Computed values

Pt$_2$ScSi (Cmcm, No. 63), (100) facet, top layer Pt2ScSi, then Pt2ScSi / DFT-r2SCAN / work function 4.3 eV
AlAgSr$_2$ (P2$_1$/m, No. 11), (010) facet, 11.6 Å thick / vdW-DF3-opt2 / work function 3.0 eV
MAX-phase GaTi$_2$C, (11$\bar{2}$0) facet, 7.6 Å thick / r²SCAN+SOC / work function 3.1 eV
PtY$_2$S (Cmcm, No. 63), (021) facet, top layer YS, then Pt / DFT-r2SCAN / work function 3.5 eV
La$_6$CSb$_2$ (Fm$\bar{3}$m, No. 225), (111) facet, 17.3 Å thick / DFT-PBEsol / work function 2.9 eV
AlIn$_2$F$_6$ (C2/m, No. 12), (010) facet, 10.8 Å thick / DFT-PBEsol (remark: doubtful) / work function 5.7 eV
Ga$_3$IrCa$_4$ (Pmm2, No. 25), (001) facet, top layer Ca, then Ga and Ir / DFT-r2SCAN / work function 2.2 eV
ZnCo$_4$Si$_3$ (R3, No. 146), (01$\bar{1}$2) facet, top layer CoSi, then Co / DFT-r2SCAN / work function 4.5 eV
InTi$_3$N (C2/m, No. 12), (010) facet, 8.3 Å thick / r²SCAN+SOC / work function 3.8 eV
VP4 (C2/c), (010) surface, ending in 2 P over 2 P and V / DFT-r2SCAN / work function 4.6 eV
InBiO$_4$ (P2/c, No. 13), (110) facet, top layer 2 O, then BiIn / DFT-r2SCAN / work function 6.9 eV
Ba3GeO (Pm-3m), (110) surface / r²SCAN+rVV10 / work function 1.8 eV